Simulation summary

When α-quartz-type GaAsO4 (space group P3121) is calculated with r2SCAN meta-GGA, the net magnetic moment is 0.00 μB/formula unit. We ran r2SCAN meta-GGA on Li3Ca2NpS6 (space group C2/m) and found that its net magnetic moment is 0.00 μB/formula unit.